Simulation summary

r²SCAN+rVV10 predicts that Ta16InSe7 in P4mm has a magnetic moment of 0.00 μB/formula unit.
DFT-r2SCAN gives Sc6NiS5 in C2/m, no. 12 a total magnetic moment of 0.00 μB/formula unit.